DFT results

C3 In1 Y3 (space group Pmma) by r2SCAN => unit-cell volume (Z = 2) 261.9 Å³
SnSi9 (space group R3m) by PET-MAD-S 1.6 (machine-learned potential) => conventional cell volume (hexagonal axes) 643.6 Å³, number of formula units Z 3
C3 Cr2 Ta2 (space group C2/m) by r2SCAN => unit cell volume (Z = 2) 154.8 Å³, volume per atom 11.06 Å³
Ca2 Pt3 Zn1 (space group R-3m) by PBEsol => conventional cell volume (hexagonal axes) 324.2 Å³, number of atoms in the cell 18, volume per atom 18.01 Å³